First-principles data

## amorphous Zr<sub>0.67</sub>Ti<sub>0.25</sub>Ta<sub>0.08</sub>O<sub>2.04</sub>
r²SCAN+rVV10 results
remark: a learned potential made the glass; this method failed its lab check; its conductivities tend to be low
Allen–Feldman thermal conductivity κ<sub>AF</sub> at 300 K: 1.04 W/(m K)
heat diffusivity at 300 K: 0.406 mm²/s

## amorphous Zr<sub>0.5</sub>Ti<sub>0.39</sub>Nb<sub>0.11</sub>O<sub>2.06</sub>
r²SCAN+rVV10 results
remark: a learned potential made the glass; this method failed its lab check; its conductivities tend to be low
Allen–Feldman thermal conductivity κ<sub>AF</sub> at 300 K: 1.05 W/(m K)
heat diffusivity at 300 K: 0.417 mm²/s

## amorphous Si93Al7 oxynitride with 72% N
r²SCAN+rVV10 results
remark: a learned potential made the glass; this method failed its lab check; its conductivities tend to be low
Allen–Feldman thermal conductivity κ<sub>AF</sub> at 300 K: 1.35 W/(m K)
heat diffusivity at 300 K: 0.655 mm²/s

## amorphous Si85Al15 oxide
r²SCAN+rVV10 results
remark: a learned potential made the glass; this method failed its lab check; its conductivities tend to be low
Allen–Feldman thermal conductivity κ<sub>AF</sub> at 300 K: 0.950 W/(m K)
heat diffusivity at 300 K: 0.547 mm²/s